Computed values

Q: What does r2SCAN meta-GGA give for amorphous Mo42Cu36Al22 (remark: a learned potential made the glass; the alloy has partly unmixed; this method failed its lab check)?
A: The overall thermal conductivity λ at 300 K is 5.17 W/(m K), the electronic part of the thermal conductivity (κ_el) at 300 K is 4.51 W/(m K) and the κ_ph at 300 K is 0.67 W/(m K).

Q: What does r2SCAN meta-GGA give for Mn2InCr3Se8 [#166]?
A: The G is 27.8 GPa, the elastic modulus is 73.7 GPa, the lateral contraction ratio ν is 0.33, the crystal density is 5.32 g/cc, the hydrostatic bulk modulus is 70.1 GPa and the A^U is 0.47.

Q: What does HSE06 hybrid DFT give for Mn12O5F19 [#1]?
A: The calculated bandgap is 0.00 eV.

Task: estimate the r2SCAN+rVV10 result for Sc5SbTe4 [#87].
Answer: mean imaginary part of the interband dielectric function from 800 to 2500 nm 5.0